Calculated properties

r2SCAN+U predicts that Fe3Mg7O10 (space group P4/mmm) has a ΔHf of -2.55 eV atom⁻¹.
r2SCAN+rVV10 gives CsBrCl2 (space group R-3m) a ΔHf of -1.34 eV atom⁻¹.
PET-OMAD-S (machine-learned potential) gives Sc2LuMg3 (space group P-3m1) a ΔHf of -0.01 eV atom⁻¹.
r2SCAN+rVV10 predicts that TaAg3S4 (space group I-42m) has a ΔHf of -0.52 eV atom⁻¹.